First-principles data

Calculations on Ni2Cd3 (P-3m1) with PBEsol+DMFT yield a Sommerfeld constant of 8.730 mJ/(mol K²).
With r²SCAN, we obtain for GaNi₂S₃ (Cc) an E_above_hull of 48 meV per atom, a cohesive energy of 4.07 eV per atom, an electronic density of states at the Fermi level N(EF) of 0.09 per eV per atom, a Sommerfeld constant without mass enhancement of 1.32 mJ/(mol K²) and a calculated density of 4.43 g/cm^3.
Calculations on MgRh2Al (P4/mmm) with PET-OMAD-S (machine-learned potential) yield a lowest optical-branch frequency at the BZ center (negative for an imaginary mode) of 134.2 cm-1, an αV/3 (300 K) of 9.696 ppm/°C, an α⊥c(300 K) of 9.715 ppm/°C, an αc at 300 K of 9.658 ppm/°C, a Grüneisen parameter at 300 K of 1.732 and a heat capacity at 300 K under constant pressure of 90.92 J/(mol K).
Calculations on Ga₉Mg₂Sn (P4/mmm) with r²SCAN yield an E_above_hull of 126 meV per atom, a cohesive energy of 2.64 eV per atom, an electronic density of states at the Fermi level N(EF) of 0.35 per eV per atom, a Sommerfeld constant without mass enhancement of 9.8 mJ/(mol K²), a calculated density of 5.87 g/cm^3 and a formation energy with SOC of 0.048 eV per atom.
With r2SCAN+U, we obtain for tavorite FeHLiO₅P a CV at 50 K of 12.6 J/(mol K), a CV at 100 K of 47.7 J/(mol K), a CV at 200 K of 105.3 J/(mol K), a CV at 298 K of 140.4 J/(mol K), a CV at 600 K of 187.2 J/(mol K) and a CV at 1000 K of 206.1 J/(mol K).
Calculations on CaGe₂Pd (Cmcm) with r²SCAN yield an E_above_hull of 34 meV per atom, a cohesive energy of 4.13 eV per atom, an electronic density of states at the Fermi level N(EF) of 0.36 per eV per atom, a Sommerfeld constant without mass enhancement of 3.36 mJ/(mol K²) and a calculated density of 6.01 g/cm^3.
With r2SCAN+rVV10, harmonic, we obtain for Sr3Zn2Bi4 (C2/m) a maximum phonon wavenumber at the r2SCAN level of 150 cm-1, a vibrational contribution to the entropy at 298 K using the r²SCAN functional of 435.6 J/(mol K), a r2SCAN most negative phonon frequency (0 if no imaginary modes) of 0 cm-1, a square root of the one-axis MSD of zinc atoms at 0 K from vdW-corrected r²SCAN of 0.0526 Å, a r2SCAN Zn-projected mean phonon frequency ⟨ω⟩ of 111 cm-1 and an average force constant of the Zn atoms from the r2SCAN meta-GGA of 51 N/m.
Calculations on RbSrRu2O8 (C2/m) with r²SCAN yield an E_above_hull of 69 meV per atom, a cohesive energy of 4.61 eV per atom, an electronic density of states at the Fermi level N(EF) of 0.44 per eV per atom, a Sommerfeld constant without mass enhancement of 12.4 mJ/(mol K²) and a calculated density of 3.72 g/cm^3.
Calculations on SrMg5Ge3 (Pnma) with PET-MAD, harmonic, at constant volume, on a structure that the potential relaxed and DFT didn't yield a harmonic heat capacity at 298 K by a learned potential of 208.8 J/(mol K).
Calculations on B2 NiAl (Pm-3m) (+6.75% shear strain between [001] and [110]) with PBEsol+DMFT yield a Sommerfeld constant of 1.982 mJ/(mol K²).
Calculations on La₄RhZn₃ (P4/mmm) with r²SCAN yield an E_above_hull of 51 meV per atom, a cohesive energy of 3.61 eV per atom, an electronic density of states at the Fermi level N(EF) of 0.98 per eV per atom, a Sommerfeld constant without mass enhancement of 18.48 mJ/(mol K²) and a calculated density of 6.93 g/cm^3.
With r²SCAN, we obtain for BO₃Y (Cmcm) a vibrational entropy S_vib at T = 50 K of 2.5 J/(mol K), a vibrational entropy S_vib at T = 100 K of 13.0 J/(mol K), a vibrational entropy S_vib at T = 200 K of 41.5 J/(mol K), a vibrational entropy S_vib at T = 298 K of 68.5 J/(mol K), a vibrational entropy S_vib at T = 600 K of 134.0 J/(mol K) and a vibrational entropy S_vib at T = 1000 K of 192.0 J/(mol K).